## orthorhombic CsPrCdTe₃ [Cmcm, no. 63]
r²SCAN+rVV10 results
remark: 4f levels left out
energy above the hull (EAH): 0.0 meV/atom
theoretical density: 5.50 g/cm3
ΔHf (incl. SOC): -1.307 eV per atom
experimental value: density = 5.515 g/cm³ (orthorhombic, calculated from X-ray cell)

## trigonal CsYSe₂ [P3̄m1, no. 164]
PBEsol results
volume: 31.5 A^3/atom

## amorphous In₂O₃-ZnO (molar ratio 81.8:18.2)
r²SCAN with HSE06's shift results
remark: a learned potential made the glass
refractive index n at λ = 633 nm: 2.132

## tetragonal Sr₂SnBi₄ [I4/mmm, no. 139]
r²SCAN+rVV10 results
resistivity × MFP, worst axis: 26.3 ×10⁻¹⁶ Ω m²

## monoclinic ordered Zn₀.₅Cd₀.₅O₂ [P2₁/c, no. 14]
PBEsol+D3(BJ) results
remark: doubtful
electron band mass: 1.29 m_0

## monoclinic Ba₂La₂O₂S₃ [C2/m, no. 12]
r2SCAN results
remark: doubtful
harmonic mean of the directional hole effective masses: 2.271 m_0

## orthorhombic ordered Cs₁.₅Rb₀.₅PbSn [Ibca, no. 73]
r²SCAN+rVV10 results
volume: 44.8 A^3/atom

## tetragonal Au₅Zn₄Ga [P4/mmm, no. 123]
r2SCAN results
real permittivity ε′ at 633 nm: -18
imaginary dielectric function ε2(633 nm): 19

## (112̄0)-oriented trigonal Mg₆Pd₂Zn surface [P3̄m1, no. 164], 6.9 Å film
HISS results
workfunction: 3.90 eV

## Ru2GaSn [Fm-3m]
r2SCAN results
free-carrier plasma energy without interband screening: 6.38 eV
lowest-energy plasmon: 19.73 eV
solar absorptivity of the opaque material: 45 %
fraction of daylight transmitted by a 10-nm-thick film: 26 %
interband ε2 averaged over 800–2500 nm: 4.6

## tetragonal VMo₇Ge₄Si₁₂ [P4/mmm, no. 123]
r2SCAN results
theoretical density: 6.82 g/cm3
energy relative to the most stable decomposition products: 31 meV/atom
crystal binding energy relative to isolated atoms: 5.19 eV per atom
D(EF): 0.13 per eV per atom

## In3Te4 [C2/m]
Eliashberg theory (on r²SCAN's linear response, with PBEsol's spin-orbit correction) results
λ⟨ω²⟩ (r2SCAN, with any SOC correction): 43 meV²
ω_log (r2SCAN, with any SOC correction): 7.2 meV

## Sr3Zn8In3 [Immm]
r2SCAN results
volume: 21.9 A^3/atom

## triclinic C₁₃H₁₁Br₂NO [P1̄, no. 2]
r²SCAN+rVV10 results
occupation n_2p per C atom: 2.7
occupied C 2p band center relative to the valence band maximum: -5.34 eV
occupation n_1s per H atom: 0.6
occupied H 1s band center relative to the valence band maximum: -6.20 eV
occupation n_2p per O atom: 5.0
occupied O 2p band center relative to the valence band maximum: -3.55 eV

## Cu2Cr3TiS8 [R-3m]
r2SCAN results
shear modulus G: 39.5 GPa
Young's modulus: 104 GPa
Poisson's ratio: 0.32
theoretical density: 4.04 g/cm3
modulus of hydrostatic compression: 95.8 GPa
elastic anisotropy index Aᵁ: 0.04

## tetragonal Ti₂TaFe [P4/mmm, no. 123]
PBEsol results
elastic stiffness coefficient c13: 139.2 GPa
elastic stiffness coefficient c33: 222.8 GPa
elastic stiffness coefficient c44: 78.15 GPa
ν (Hill average): 0.335
longitudinal wave velocity of the polycrystalline aggregate: 5.334 km/s
transverse elastic wave velocity in the polycrystal: 2.658 km/s